Calculated properties

We ran optB88-vdW on CuPdNi₂ in #10 (remark: doubtful: it includes the strain energy of another functional's geometry) and found that its E_mix (ref. PdNi and CuNi, both R3̄m) is 0.557 meV/atom.